Simulation summary

r2SCAN meta-GGA gives the (031) surface of RuIr2 (Immm) a specific surface energy of 2.63 J m-2.